r2SCAN+rVV10 run on SrHgPaCl6 [P-31c] finished: electron effective mass for density of states calculations = 16 m₀, conduction band effective density of states Nc at 300 K = 1.6e+21 cm^-3, spacing of the two lowest conduction bands in the spin channel of the CBM = 0.00 eV, energy of the opposite-spin conduction band minimum above the CBM = 0.40 eV, valence-band density-of-states effective mass = 12 m₀, 300 K effective density of valence-band states NV = 1.1e+21 cm^-3
r2SCAN+rVV10 run on triclinic (P3N5H5Cl4)(P2O2NCl4) [P-1, No. 2] finished: electron effective mass for density of states calculations = 6.3 m₀, conduction band effective density of states Nc at 300 K = 4e+20 cm^-3, E_CB2 − E_CB1 = 0.01 eV, valence-band density-of-states effective mass = 14 m₀, 300 K effective density of valence-band states NV = 1.3e+21 cm^-3, energy offset between the first and second valence bands = 0.00 eV
DFT-r2SCAN run on monoclinic Pb3(IO3)2Cl4 [C2/c, No. 15] finished: electron effective mass for density of states calculations = 2.1 m₀, conduction band effective density of states Nc at 300 K = 7.6e+19 cm^-3, E_CB2 − E_CB1 = 0.14 eV, effective mass of holes = 3.1 m₀, valence-band density-of-states effective mass = 4.5 m₀, 300 K effective density of valence-band states NV = 2.4e+20 cm^-3
DFT-r2SCAN run on tetragonal Cs3ScF6 [P4/mnc, No. 128] finished: electron effective mass for density of states calculations = 0.48 m₀, conduction band effective density of states Nc at 300 K = 8.4e+18 cm^-3, E_CB2 − E_CB1 = 0.44 eV, effective mass of holes = 10 m₀, valence-band density-of-states effective mass = 19 m₀, 300 K effective density of valence-band states NV = 2e+21 cm^-3